DFT (r2SCAN) run on orthorhombic La₂PtGe₃ in Pmm2 finished: nearest-neighbour Pt–Ge distance = 2.46 angstrom, smallest germanium–germanium separation d_min = 2.51 angstrom, nearest-neighbour La–Ge distance = 3.21 angstrom, nearest-neighbour La–Pt distance = 3.21 angstrom
r2SCAN+rVV10 run on K2PbThTe4 in P2/m finished: nearest-neighbour Th–Te distance = 3.11 angstrom, nearest-neighbour Pb–Te distance = 3.25 angstrom, nearest-neighbour K–Te distance = 3.45 angstrom
DFT (r2SCAN) run on monoclinic La₃CoNi in C2/m finished: nearest-neighbour La–Co distance = 2.61 angstrom, nearest-neighbour Co–Ni distance = 2.77 angstrom, nearest-neighbour La–Ni distance = 2.84 angstrom
r2SCAN+rVV10 run on monoclinic Cs₂TlAcCl₆ in P2₁/c finished: nearest-neighbour Ac–Cl distance = 2.86 angstrom, nearest-neighbour Tl–Cl distance = 3.11 angstrom, nearest-neighbour Cs–Cl distance = 3.44 angstrom
DFT (r2SCAN) run on orthorhombic V₆Mn₅Ni in Immm finished: nearest-neighbour V–Mn distance = 2.54 angstrom, nearest-neighbour V–Ni distance = 2.56 angstrom
r2SCAN+rVV10 run on C5H10F2N2 in C2/c finished: nearest-neighbour C–H distance = 1.09 angstrom, nearest-neighbour C–F distance = 1.40 angstrom, nearest-neighbour C–N distance = 1.40 angstrom
DFT (r2SCAN) run on tetragonal YV₂Ir₂ in I4/mmm finished: nearest-neighbour V–Ir distance = 2.44 angstrom, nearest-neighbour Y–Ir distance = 3.24 angstrom
r2SCAN+rVV10 run on monoclinic FrAgCl₄ in C2/c finished: nearest-neighbour Ag–Cl distance = 2.31 angstrom, nearest-neighbour Fr–Cl distance = 3.55 angstrom
DFT (r2SCAN) run on skutterudite Sn₃Ir₂S₃ in R3̄ finished: nearest-neighbour Ir–S distance = 2.41 angstrom, nearest-neighbour Sn–Ir distance = 2.55 angstrom, nearest-neighbour Sn–S distance = 2.56 angstrom
DFT (r2SCAN) run on orthorhombic Ti₃Rh₄Si in Pmma finished: nearest-neighbour Ti–Rh distance = 2.59 angstrom, nearest-neighbour Rh–Si distance = 2.63 angstrom
DFT (r2SCAN) run on tetragonal CrPd₅As in P4/mmm finished: nearest-neighbour Pd–As distance = 2.49 angstrom, nearest-neighbour Cr–Pd distance = 2.79 angstrom, smallest palladium–palladium separation d_min = 2.79 angstrom
DFT (r2SCAN) run on orthorhombic Cu₂Ga in Pnma finished: nearest-neighbour Cu–Ga distance = 2.54 angstrom
r2SCAN+rVV10 run on tetragonal La₅AsSe₄ in I4/mmm finished: nearest-neighbour La–As distance = 3.02 angstrom, nearest-neighbour La–Se distance = 3.03 angstrom
DFT (r2SCAN) run on CaAl4Si2O11 in Cc finished: nearest-neighbour Al–O distance = 1.72 angstrom, nearest-neighbour Si–O distance = 1.75 angstrom, nearest-neighbour Ca–O distance = 2.57 angstrom
r2SCAN+rVV10 run on trigonal SrCaN in P3m1 finished: nearest-neighbour Ca–N distance = 2.45 angstrom, nearest-neighbour Sr–N distance = 2.56 angstrom
DFT (r2SCAN) run on Y2PtCu in Pmn21 finished: nearest-neighbour Pt–Cu distance = 2.73 angstrom, nearest-neighbour Y–Cu distance = 2.90 angstrom